Task: estimate the LAK result for IrEuGe₃ (I4mm).
Answer: unit cell volume 203.2 Å³ and number of atoms in the cell 10

Task: estimate the DFT (r2SCAN) result for WZnN₂ (P6₃/mmc).
Answer: unit cell volume (8 atoms) 79.44 Å³ and volume per atom 9.930 Å³

Task: estimate the DFT (PBE) result for Co₂Tb₃Ge₃ (Cmcm).
Answer: volume of the conventional unit cell (32 atoms) 617.3 Å³

Task: estimate the r2SCAN+U result for PdFeF₆ (P1̄).
Answer: volume of the conventional unit cell 100.9 Å³ and number of formula units Z 1

Q: What does DFT (r2SCAN) give for La2FeAlC (P4/mmm)?
A: The unit-cell volume is 110.8 Å³ and the number of atoms in the cell is 5.

Task: estimate the DFT (r2SCAN) result for tungsten trioxide (P6).
Answer: unit cell volume 681.6 Å³, number of atoms in the cell 48 and volume per atom 14.20 Å³

Task: estimate the PET-MAD-S 1.6 (machine-learned potential) result for vacancy-ordered double perovskite potassium hexabromostannate (Fm3̄m).
Answer: unit-cell volume (36 atoms) 1190 Å³ and volume per atom 33.05 Å³

Task: estimate the optB88-vdW result for LiCdPO4 (I-4).
Answer: cell volume V (Z = 2) 189.5 Å³

Q: What does DFT (PBE) give for TaC (P63/mmc)?
A: The volume of the conventional unit cell (4 atoms) is 47.20 Å³.

Q: What does GAM give for TaLaCa₂O₆ (R3̄)?
A: The conventional cell volume (hexagonal axes, 30 atoms) is 446.1 Å³.

Q: What does DFT (r2SCAN) give for PtSeO₄ (P4₂/m)?
A: The unit-cell volume (12 atoms) is 178.1 Å³.

Task: estimate the DFT (r2SCAN) result for SnAu₂Lu₂ (P4/mbm).
Answer: unit cell volume (Z = 2) 223.0 Å³

Q: What does DFT (PBEsol) give for Pb₄TeSe₃ (Pm3̄m)?
A: The unit cell volume is 236.2 Å³, the number of formula units Z is 1 and the volume per atom is 29.53 Å³.

Q: What does vdW-DF2 give for δ′-Al₃Li?
A: The volume of the conventional unit cell is 67.20 Å³, the number of formula units Z is 1 and the volume per atom is 16.80 Å³.

Task: estimate the DFT (r2SCAN) result for Co₁₂Zr₂As₇ (P6̄).
Answer: conventional cell volume 270.9 Å³ and number of formula units Z 1

Q: What does SevenNet-l3i5 (machine-learned potential) give for NbTa (Cmmm)?
A: The unit cell volume (4 atoms) is 73.21 Å³.

Task: estimate the r2SCAN+rVV10 result for Hf₂O₃Se (P4/nmm).
Answer: cell volume V 152.2 Å³ and number of formula units Z 2

Task: estimate the r2SCAN+rVV10 result for VAu3 (Pm-3m).
Answer: conventional cell volume (Z = 1) 67.28 Å³

Q: What does r2SCAN+U give for Ni₃CuLa₈O₁₆ (C2/m)?
A: The unit-cell volume (Z = 2) is 766.1 Å³.

Q: What does r2SCAN+U give for FeCsF₆ (R3̄)?
A: The volume of the unit cell (hexagonal axes, 24 atoms) is 399.6 Å³.

Q: What does hybrid DFT (HSE06) give for Hg2Zn3Se3Te2 (Cm)?
A: The volume of the unit cell is 554.9 Å³, the number of formula units Z is 2 and the volume per atom is 27.75 Å³.

Q: What does hybrid DFT (HSE06) give for B2 PdCa?
A: The unit-cell volume is 44.38 Å³ and the number of atoms in the cell is 2.

Q: What does DFT-LDA give for NiAgP (P6̄m2)?
A: The conventional cell volume is 41.61 Å³ and the number of formula units Z is 1.

Q: What does DFT (r2SCAN) give for V₂F₉ (P1)?
A: The cell volume is 141.5 Å³ and the number of formula units Z is 1.

Task: estimate the DFT (PBE) result for Ta4W3Os2Cu (R-3m).
Answer: cell volume (hexagonal axes, Z = 3) 486.3 Å³

Task: estimate the DFT (r2SCAN) result for ZnPt₂Mo (P4/mmm).
Answer: unit-cell volume 58.69 Å³, number of atoms in the cell 4 and volume per atom 14.67 Å³

Task: estimate the DFT (r2SCAN) result for Sn₂Ni₄Ca₃ (C2/m).
Answer: volume of the unit cell (Z = 2) 364.9 Å³

Task: estimate the PET-OMAD-S (machine-learned potential) result for AlZr₄Ge (P6̄m2).
Answer: unit cell volume 116.3 Å³ and number of formula units Z 1

Task: estimate the DFT (r2SCAN) result for SnRhY (P6̄2m).
Answer: unit cell volume 188.5 Å³ and number of atoms in the cell 9

Q: What does r2SCAN+U give for copper(III) oxide (R3̄c)?
A: The volume of the conventional unit cell (hexagonal axes, 30 atoms) is 282.6 Å³.

Q: What does r2SCAN+rVV10 give for CrKSe₂ (R3̄m)?
A: The cell volume (hexagonal axes) is 277.4 Å³ and the number of atoms in the cell is 12.

Q: What does PET-MAD-S 1.6+D3(BJ) (machine-learned potential) give for cubic SrZrO3 (Pm-3m)?
A: The volume of the conventional unit cell (5 atoms) is 70.55 Å³.